DFT results

With r2SCAN+rVV10, we obtain for HfPu2Se6Tl2 [C2/m] an other spins edge below the valence band top of 0.61 eV and an other spins edge above the conduction band bottom of 0.71 eV. Calculations on CaF4V [I4_1md] with r2SCAN+U yield an other spins edge below the valence band top of 5.08 eV and an other spins edge above the conduction band bottom of 0.36 eV. Calculations on AmNbO6Ra2 [Fm-3m] with r²SCAN yield an other spins edge below the valence band top of 2.52 eV and an other spins edge above the conduction band bottom of 0.83 eV. Calculations on Co(HSeO3)2·2H2O [P21/c] with r2SCAN+U+rVV10 yield an other spins edge below the valence band top of 0.22 eV and an other spins edge above the conduction band bottom of 0.52 eV.